First-principles data

According to r²SCAN, the Mössbauer signal from 57Fe nuclei in orthorhombic FeNp₂N₃ in Immm has a Fe Mössbauer shift δ (w.r.t. alpha-Fe) of 0.13 mm/s, a Mössbauer quadrupole splitting of iron of 0.15 mm/s, a Vzz(Fe) of 0.89 ×10²¹ V/m², an asymmetry parameter η of the Fe EFG tensor of 0.17 and a spin magnetization integrated over the Fe atomic sphere of 2.20 μ_B.